Simulation summary

formula  symmetry  method  result
La2CuAu  P21/m  r²SCAN  lanthanum 5d occupation number per atom 2.3; EF-referenced center of mass of the occupied La 5d partial DOS -1.89 eV; lanthanum 4f occupation number per atom 0.2; EF-referenced center of mass of the occupied La 4f partial DOS -1.83 eV; copper 3d occupation number per atom 9.7; EF-referenced center of mass of the occupied Cu 3d partial DOS -3.08 eV
MgCr2O2(PO4)2  Fddd  r2SCAN+U  chromium 3d occupation number per atom 4.0; EF-referenced center of mass of the occupied Cr 3d partial DOS -3.78 eV; phosphorus 3p occupation number per atom 1.0; EF-referenced center of mass of the occupied P 3p partial DOS -6.72 eV; oxygen 2p occupation number per atom 5.0; EF-referenced center of mass of the occupied O 2p partial DOS -4.31 eV
Y5Sb4S  Immm  r2SCAN+rVV10  yttrium 4d occupation number per atom 2.0; EF-referenced center of mass of the occupied Y 4d partial DOS -3.18 eV; antimony 5s occupation number per atom 1.5; EF-referenced center of mass of the occupied Sb 5s partial DOS -9.63 eV; antimony 5p occupation number per atom 3.9; EF-referenced center of mass of the occupied Sb 5p partial DOS -2.75 eV
CaMg14VO16  P4/mmm  r2SCAN+U  vanadium 3d occupation number per atom 3.6; vanadium 3d band centre (filled states only, valence band top at zero) -1.04 eV; oxygen 2p occupation number per atom 5.5; oxygen 2p band centre (filled states only, valence band top at zero) -4.80 eV
HfZr2Fe  C2/m  r²SCAN  hafnium 5d occupation number per atom 3.0; EF-referenced center of mass of the occupied Hf 5d partial DOS -1.61 eV; zirconium 4d occupation number per atom 3.2; EF-referenced center of mass of the occupied Zr 4d partial DOS -1.67 eV; iron 3d occupation number per atom 6.9; EF-referenced center of mass of the occupied Fe 3d partial DOS -1.96 eV
Ba2Rh5Sn4  Fmmm  r²SCAN  tin 5p occupation number per atom 2.7; EF-referenced center of mass of the occupied Sn 5p partial DOS -3.17 eV
Gd2Zn2SbAsO2  P4mm  r²SCAN  arsenic 4p occupation number per atom 4.4; arsenic 4p band centre (filled states only, valence band top at zero) -3.12 eV; oxygen 2p occupation number per atom 4.8; oxygen 2p band centre (filled states only, valence band top at zero) -4.71 eV
MgZr3Al  Cmcm  r²SCAN  zirconium 4d occupation number per atom 3.2; EF-referenced center of mass of the occupied Zr 4d partial DOS -1.40 eV; aluminum 3p occupation number per atom 2.5; EF-referenced center of mass of the occupied Al 3p partial DOS -2.25 eV
RbCuC2  P4/mmm  r²SCAN  rubidium 4p occupation number per atom 6.0; rubidium 4p band centre (filled states only, valence band top at zero) -10.35 eV; copper 3d occupation number per atom 9.6; copper 3d band centre (filled states only, valence band top at zero) -1.41 eV; carbon 2p occupation number per atom 3.3; carbon 2p band centre (filled states only, valence band top at zero) -2.82 eV
BiSc2WO8  Cmmm  r²SCAN  tungsten 5d occupation number per atom 3.0; EF-referenced center of mass of the occupied W 5d partial DOS -5.35 eV; oxygen 2p occupation number per atom 4.9; EF-referenced center of mass of the occupied O 2p partial DOS -3.40 eV
CaIn2Bi3  C2/c  r2SCAN+rVV10  indium 5s occupation number per atom 1.4; EF-referenced center of mass of the occupied In 5s partial DOS -4.87 eV; indium 5p occupation number per atom 1.8; bismuth 6s occupation number per atom 1.8; EF-referenced center of mass of the occupied Bi 6s partial DOS -10.83 eV; bismuth 6p occupation number per atom 3.4
MnAu8In2  Immm  r²SCAN  indium 5p occupation number per atom 2.3; EF-referenced center of mass of the occupied In 5p partial DOS -3.93 eV